Calculated properties

BaCu2ZrS4 (I222) / r2SCAN / m_h* (∥ c) 0.51 m0 / effective hole mass parallel to b 0.56 m0 / effective mass of holes in the a direction 1.7 m0
GaCs3As2 (P2_1/c, no. 14) / r2SCAN+rVV10 / effective hole mass parallel to b 2.1 m0 / m_h* (∥ c) 4.6 m0 / hole effective mass perpendicular to the bc plane 27 m0